Computed values

compound  symmetry  method  result
Mn₅VCl₁₂  C2/m, No. 12  r2SCAN+U+rVV10  shortest V–Cl bond length 2.50 Å; shortest Mn–Cl bond length 2.54 Å
AuMo₆Te₆  C2, No. 5  r2SCAN+rVV10  shortest Mo–Mo bond length 2.63 Å; shortest Au–Te bond length 2.74 Å; shortest Mo–Te bond length 2.77 Å
ordered MgGa₀.₅Al₄.₅  P4/mmm, No. 123  DFT (r2SCAN)  shortest Al–Al bond length 2.85 Å; shortest Ga–Al bond length 2.85 Å; shortest Mg–Al bond length 2.88 Å
Cs₂KYbBr₆  Fm3̄m, No. 225  r2SCAN+rVV10  shortest Yb–Br bond length 2.73 Å; shortest K–Br bond length 3.05 Å; shortest Cs–Br bond length 4.09 Å
Tl₅MnCl₈  Cmmm, No. 65  r2SCAN+U+rVV10  shortest Mn–Cl bond length 2.33 Å; shortest Tl–Cl bond length 3.14 Å
La₃Ni₂PtZn₃  P6̄2m, No. 189  DFT (r2SCAN)  shortest Pt–Zn bond length 2.63 Å; shortest Ni–Zn bond length 2.86 Å; shortest La–Ni bond length 2.96 Å
FrFe(SO₄)₂  P3̄, No. 147  r2SCAN+U  shortest S–O bond length 1.45 Å; shortest Fe–O bond length 2.01 Å; shortest Fr–O bond length 3.17 Å
Ba₂SrCu₃F₁₄  C2/c, No. 15  DFT (r2SCAN)  shortest Cu–F bond length 1.86 Å; shortest Sr–F bond length 2.40 Å; shortest Ba–F bond length 2.67 Å
BaGa2Al2  P4/nmm  DFT (r2SCAN)  shortest Ga–Al bond length 2.65 Å; shortest Ba–Al bond length 3.47 Å
Np(HF2)F4  C2/m  r2SCAN+rVV10  shortest H–F bond length 1.14 Å; shortest Np–F bond length 2.00 Å
MgPtCuZn  I-4m2  DFT (r2SCAN)  shortest Mg–Cu bond length 2.69 Å; shortest Mg–Pt bond length 2.69 Å; shortest Pt–Zn bond length 2.69 Å
Hf2TiRh  P4/mmm  DFT (r2SCAN)  shortest Hf–Rh bond length 2.88 Å; shortest Hf–Ti bond length 2.88 Å